{"compound": "K2Ni2TeO6", "space_group": "Cmcm", "method": "r2SCAN+U", "volume of the conventional unit cell [Å³]": 596.2, "number of atoms in the cell": 44, "volume per atom [Å³]": 13.55}
{"compound": "Ba2PdGa", "space_group": "R3m", "method": "SevenNet-l3i5 (machine-learned potential)", "volume of the conventional unit cell (hexagonal axes, Z = 3) [Å³]": 490.9, "volume per atom [Å³]": 40.91}
{"compound": "Ba2SrB2N4", "space_group": "Fd-3m", "method": "r2SCAN", "volume of the conventional unit cell (216 atoms) [Å³]": 3979}
{"compound": "Sr2PdTiO6", "space_group": "Fm-3m", "method": "r2SCAN", "volume of the conventional unit cell (40 atoms) [Å³]": 479.6}
{"compound": "CaPt4Sn2", "space_group": "P42/mnm", "method": "r2SCAN", "volume of the conventional unit cell [Å³]": 272.3, "number of formula units Z": 2, "volume per atom [Å³]": 19.45}
{"compound": "Sr8CaP6", "space_group": "R-3", "method": "r2SCAN+rVV10", "volume of the conventional unit cell (hexagonal axes) [Å³]": 1337, "number of atoms in the cell": 45}
{"compound": "Ti3V2N5", "space_group": "Immm", "method": "MACE-MPA-0 (machine-learned potential)", "volume of the conventional unit cell [Å³]": 182.2, "number of formula units Z": 2}
{"compound": "Pd2GaS3", "space_group": "Cm", "method": "r2SCAN", "volume of the conventional unit cell [Å³]": 462.1, "number of atoms in the cell": 24}
{"compound": "Na2Ti2SbO3(PO4)3", "space_group": "P-1", "method": "r2SCAN", "volume of the conventional unit cell (Z = 2) [Å³]": 538.2}
{"compound": "LiLa2O3", "space_group": "Immm", "method": "r2SCAN", "volume of the conventional unit cell (Z = 2) [Å³]": 172.8}
{"compound": "Li2Mn5Ga5", "space_group": "P-3m1", "method": "r2SCAN", "volume of the conventional unit cell [Å³]": 173.3, "number of formula units Z": 1}
{"compound": "CaIn2O4", "space_group": "P21/c", "method": "r2SCANh", "volume of the conventional unit cell [Å³]": 774.5, "number of formula units Z": 8}
{"compound": "valentinite (Sb2O3)", "method": "r2SCANh", "volume of the conventional unit cell [Å³]": 341.4, "number of atoms in the cell": 20}
{"compound": "Rb4MgHgF8", "space_group": "Cmmm", "method": "r2SCAN+rVV10", "volume of the conventional unit cell [Å³]": 498.1, "number of formula units Z": 2}
{"compound": "CdGeBi2", "space_group": "I-42d", "method": "PBEsol", "volume of the conventional unit cell (Z = 4) [Å³]": 547.4, "volume per atom [Å³]": 34.21}
{"compound": "Sb3NTe3", "space_group": "P-62m", "method": "PBEsol", "volume of the conventional unit cell [Å³]": 201.9, "number of formula units Z": 1}
{"compound": "La9B3C6I5", "space_group": "Pmmn", "method": "r2SCAN", "volume of the conventional unit cell (46 atoms) [Å³]": 1121}
{"compound": "Cs2PoI6", "space_group": "Fm-3m", "method": "r2SCAN", "volume of the conventional unit cell (36 atoms) [Å³]": 1727}
{"compound": "ZrGeSi4N8", "space_group": "P1", "method": "PBE", "volume of the conventional unit cell [Å³]": 153.3, "number of atoms in the cell": 14, "volume per atom [Å³]": 10.95}
{"compound": "Bi3SbTe6", "space_group": "P21/m", "method": "r2SCAN+rVV10", "volume of the conventional unit cell [Å³]": 693.2, "number of atoms in the cell": 20}
{"compound": "Sr5CaO6", "space_group": "C2/m", "method": "r2SCAN", "volume of the conventional unit cell (24 atoms) [Å³]": 398.4, "volume per atom [Å³]": 16.60}
{"compound": "Y2Pt2SnGe", "space_group": "P-4m2", "method": "SCAN", "volume of the conventional unit cell [Å³]": 136.0, "number of formula units Z": 1, "volume per atom [Å³]": 22.66}
{"compound": "Ag3AsSe3", "space_group": "R3c", "method": "r2SCAN", "volume of the conventional unit cell (hexagonal axes, 42 atoms) [Å³]": 1004}
{"compound": "Hg3ZnF4", "space_group": "P21/c", "method": "r2SCAN+rVV10", "volume of the conventional unit cell [Å³]": 259.2, "number of formula units Z": 2}
{"compound": "MgCdS2", "space_group": "Cm", "method": "PET-OMat-S (machine-learned potential)", "volume of the conventional unit cell [Å³]": 786.9, "number of formula units Z": 8}
{"compound": "TaReO2(PO4)2", "space_group": "P-1", "method": "r2SCAN", "volume of the conventional unit cell [Å³]": 173.5, "number of atoms in the cell": 14}
{"compound": "MnFePd3Ni3", "space_group": "Pmm2", "method": "PET-OMat-S (machine-learned potential)", "volume of the conventional unit cell (8 atoms) [Å³]": 104.7}
{"compound": "Pt3Zn3Sn2", "space_group": "Pmm2", "method": "PET-OMat-S (machine-learned potential)", "volume of the conventional unit cell [Å³]": 141.9, "number of atoms in the cell": 8}
{"compound": "Ti3O", "space_group": "Cmcm", "method": "PBEsol", "volume of the conventional unit cell [Å³]": 224.3, "number of atoms in the cell": 16}
{"compound": "Be3ZnSe4", "space_group": "R3m", "method": "PBEsol", "volume of the conventional unit cell (hexagonal axes, Z = 3) [Å³]": 438.5}
{"compound": "BeCd3S4", "space_group": "P-43m", "method": "PBEsol", "volume of the conventional unit cell [Å³]": 173.2, "number of formula units Z": 1}
{"compound": "AuGaSe2", "space_group": "I-42d", "method": "HSE06", "volume of the conventional unit cell (Z = 4) [Å³]": 393.4}